Calculated properties

rhombohedral barium copper fluoride BaCuF6 [R-3m, rhombohedral] / DFT-r2SCAN / J_s 0.11 T / electron spin polarisation at ε_F 100 %
Ti6Ge5 [Ibam], (010) surface / DFT-r2SCAN (remark: on (010), next to Ti) / energy barrier for H2 dissociation from the molecularly adsorbed state (r²SCAN) 0.12 eV / r2SCAN transition-state energy for H2 dissociation -0.27 eV
NH4V(NH3)O(PO4) [P21] / r2SCAN+U+rVV10 and HSE06 / frequency of the most intense IR-active phonon 3181 1/cm / maximum IR mode intensity 1347 km/mol / total IR intensity 12397 km/mol / highest polar longitudinal optical phonon frequency 3502 1/cm
amorphous Si-Sr-O-N (cation ratio Si:Sr = 95:5, N/(N+O) = 0.93) / r2SCAN+rVV10 (remark: a learned potential made the glass) / average Z*(N) -2.43 e / average Z*(O) -2.08 e / average Z*(Si) 3.25 e / average Z*(Sr) 2.57 e
triclinic Ge1 O1 S4 V3 [P-1, triclinic] / r2SCAN+rVV10 / density ρ 4.12 g/cm³ / energy relative to the most stable decomposition products 98 meV/atom / cohesive energy 5.04 eV per atom / density of states at the Fermi level 0.16 per eV per atom
cubic barium calcium bismuth oxide Ba2CaBiO6 [Fm-3m, cubic] / DFT-r2SCAN / O 2p orbital occupancy per atom 5.1 / DOS-weighted average of E − E_F over occupied O 2p states -1.36 eV
orthorhombic potassium barium tin antimonide K2BaSnSb2 [Pmc21, orthorhombic] / r2SCAN+rVV10 / V_zz(Ba) 12.9 ×10²¹ V/m² / quadrupole asymmetry parameter for barium 0.27 / magnitude of C_Q(Ba) 73.4 MHz / highest Ba NQR frequency 37.1 MHz / V_zz(Sn) -13.7 ×10²¹ V/m² / quadrupole asymmetry parameter for tin 0.26
trigonal strontium magnesium sulfide SrMg2S3 [P-3m1, trigonal], Al_Mg center / DD-RSH-CAM (remark: further charges may be stable) / (+1/0) charge transition level above the VBM 3.60 eV / (+1/0) charge transition level below the CBM 0.59 eV / (0/−1) charge transition level above the VBM 3.63 eV / (0/−1) charge transition level below the CBM 0.56 eV
trigonal ordered Sc1.5Ga0.5YN3 [P3m1, trigonal], at the lattice parameters of Sc3In2GaN6 / rev-vdW-DF2 / calculated minimum vertical band gap 2.363 eV
C6H3CsN2O6 [P-1] / r2SCAN+rVV10 shifted to the HSE06 gap / refractive index at 589 nm nearly normal to the bc plane 1.54 / refractive index at 589 nm in a direction 26° from the b axis 2.08 / n at 589 nm along the indicatrix axis 28° from the crystallographic c axis 2.98
rhombohedral platinum iodide PtI2 [R-3, rhombohedral] / DFT-HSE06 / calculated electronic band gap 2.1 eV
GeNF [Cmc21], (010) surface, ending in F over Ge, from the bulk band edges / r2SCAN+rVV10 / surface ionisation energy 9.0 eV